DFT results

germanium diphosphide in Pa-3 by r2SCAN => main component V_zz of the EFG tensor at Ge -0.33 ×10²¹ V/m², EFG asymmetry parameter η at the Ge site 0.00, abs(C_Q) for Ge 1.59 MHz, highest ν_NQR(Ge) 0.264 MHz, main component V_zz of the EFG tensor at P 2.34 ×10²¹ V/m², EFG asymmetry parameter η at the P site 0.00